* orthorhombic Y₂Ir₂Ag (No. 71): DFT-r2SCAN (remark: metallic, and in good metals electrons carry most of the heat) electronic heat conductivity λe at 300 K by the Wiedemann–Franz–Lorenz law 26 W/(m·K), bulk/shear modulus ratio 3.41, longitudinal speed of sound 4.00 km/s, transverse sound velocity 1.84 km/s, mean acoustic wave velocity 2.07 km/s, Debye temperature (ΘD) 224 K, minimum phonon thermal conductivity 0.57 W/(m·K)
* trigonal LaMgNi₂As₂ (No. 164): DFT-r2SCAN (remark: metallic, and in good metals electrons carry most of the heat) electronic heat conductivity λe at 300 K by the Wiedemann–Franz–Lorenz law 16 W/(m·K), bulk/shear modulus ratio 2.02, longitudinal speed of sound 5.12 km/s, transverse sound velocity 2.80 km/s, mean acoustic wave velocity 3.12 km/s, Debye temperature (ΘD) 359 K, minimum phonon thermal conductivity 0.89 W/(m·K)
* ZrV4W (F-43m): DFT-r2SCAN (remark: metallic, and in good metals electrons carry most of the heat) carrier thermal conductivity LσT at 300 K calculated with PBEsol 6.4 W/(m·K), bulk/shear modulus ratio 6.90, longitudinal speed of sound 5.12 km/s, transverse sound velocity 1.78 km/s, mean acoustic wave velocity 2.03 km/s, Debye temperature (ΘD) 244 K, minimum phonon thermal conductivity 0.79 W/(m·K)
* trigonal BaLaZn₂Ge₂ (No. 164): DFT-r2SCAN (remark: metallic, and in good metals electrons carry most of the heat) electronic heat conductivity λe at 300 K by the Wiedemann–Franz–Lorenz law 6.5 W/(m·K), bulk/shear modulus ratio 1.38, longitudinal speed of sound 4.39 km/s, transverse sound velocity 2.66 km/s, mean acoustic wave velocity 2.94 km/s, Debye temperature (ΘD) 299 K, minimum phonon thermal conductivity 0.63 W/(m·K)